Simulation summary

[r2SCAN] NASICON-type caesium zirconium phosphate: vibrational free energy (50 K) = 87 meV/atom, vibrational free energy (100 K) = 85 meV/atom, vibrational free energy (200 K) = 76 meV/atom, vibrational free energy (298 K) = 60 meV/atom, vibrational free energy (600 K) = -21 meV/atom, vibrational free energy (1000 K) = -181 meV/atom
[r²SCAN+rVV10] palladium diselenide (001) (Pbca) grown on LaOS(201) (Cmce): work of separation = 0.43 J/m², shortest distance across = 2.68 Å, interface dipole = 0.42 eV